Calculations on Zn(0001) on SiGe(110) with r2SCAN+rVV10 with HSE06 band edges (remark: this method failed a lab check: a barrier's change between two metals on one substrate) yield a Schottky barrier to the conduction band of 0.84 eV and a Schottky barrier to the valence band of 0.17 eV.
Calculations on LiDyRhSb (F-43m) with r2SCAN meta-GGA yield a m_e* of 0.38 m0.
Calculations on C11b AlCr2 (I4/mmm) (ε_biax = -1.6% in the (110) plane) with MACE-MPA-0 (machine-learned potential) yield an E(ε) − E(0) of 6.617 meV/atom and a direction-averaged in-plane stress σ_ip (positive for tension) of -5.216 GPa.
Calculations on Ca6N2Te3 (R-3c) (at 300 K) with r2SCAN+rVV10 yield a median mean free path of heat carriers of 34 nm, a thermal-conductivity-weighted median phonon group velocity of 2.7 km s⁻¹ and a median lifetime of the phonons responsible for heat conduction of 11 ps.
Calculations on schafarzikite-type O4Sb2Zn (temperature: 900, bands: hse06, carriers: electrons, doping: 19) with r2SCAN's bands fitted to HSE06's (with spin-orbit coupling) yield an E_CBM − E_VBM of the bands used (HSE06+SOC) of 3.61 eV.
Calculations on B2NZr2 (P-6m2) with r2SCAN meta-GGA yield a ρ of 6.48 g/cm3, a signed distance to the hull of all other phases (positive above) of 165 meV/atom, a cohesion energy of 6.96 eV atom⁻¹ and a D(E_F) of 0.26 per eV per atom.
With r2SCAN meta-GGA, we obtain for Cm2SiO4(CO3) (P-1) an energy above the convex hull of 0.0 meV/atom, a cohesion energy of 6.58 eV atom⁻¹, a ρ of 8.03 g/cm3, a total magnetic moment of 0.00 μB per formula unit and a formation enthalpy with spin-orbit coupling of -2.951 eV atom⁻¹.
With HSE06 hybrid DFT, we obtain for AgBaGa3 (I4mm) (ε_biax = +2.4% in the (001) plane) a theoretical band gap of 0.00 eV.
Calculations on YZn11 (I41/amd) with r2SCAN meta-GGA yield an ε_1 at 633 nm of 0.51 and an Im(ε) at 633 nm of 47.
Calculations on B2HfV (Amm2) with MS-B86bl yield a formation enthalpy of -0.73 eV atom⁻¹.
With MACE-MPA-0 (machine-learned potential), we obtain for AgAlLa4 (P4/mmm) a Voigt–Reuss–Hill shear modulus of 12.28 GPa, an E_Hill of 32.99 GPa, a c11 of 46.86 GPa, a c12 of 31.15 GPa, a c13 of 30.66 GPa and a c33 of 38.73 GPa.
Calculations on SrTiPt (P4/nmm) with r2SCAN meta-GGA yield an elastic stiffness constant C11 of 121 GPa, an elastic stiffness constant C12 of 47.9 GPa, an elastic stiffness constant C13 of 38.9 GPa, an elastic stiffness constant C33 of 47.3 GPa, an elastic stiffness constant C44 of 25.9 GPa and an elastic stiffness constant C66 of 27.7 GPa.
With HSE06 hybrid DFT, we obtain for the (010) surface of Y7Pd2Se2 (Imm2) (7.6 Å film) an electron work function of 3.55 eV.
Calculations on Cd on Te's site in MgCdTe2 (P-4m2) with DD-RSH-CAM (remark: further charges may be stable) yield a (+2/0) charge transition level above the VBM of 1.64 eV, a (+2/0) charge transition level below the CBM of 1.27 eV, an acceptor ionization energy (0/−1) of 2.72 eV, a (0/−1) charge transition level below the CBM of 0.19 eV, a (−1/−2) charge transition level above the VBM of 2.85 eV and a (−1/−2) charge transition level below the CBM of 0.05 eV.
With r2SCAN+rVV10, we obtain for FeTe3V (P21/m) a fractional change in magnetic moment per fractional change in volume of 0.53 and a bulk modulus B of 24.8 GPa.
With r2SCAN meta-GGA, we obtain for CoNdRuSi2 (I-4m2) a formation enthalpy of -0.81 eV atom⁻¹.